Calculated properties

PET-MAD, harmonic, on a structure that the potential relaxed and DFT didn't gives TaB6 (No. 164) a frequency of the softest zone-centre optic mode with a machine-learning interatomic potential (negative when imaginary) of -223 cm^-1, a highest Γ-point phonon frequency without LO-TO splitting (machine-learning potential) of 1041 cm^-1, a lowest phonon frequency at cell-doubling wavevectors from a machine-learning potential (negative if imaginary) of -239 cm^-1, a MLIP minimum phonon frequency ω_min (negative if imaginary, otherwise 0) of -239 cm^-1 and a maximum phonon frequency (machine-learning potential) of 1041 cm^-1.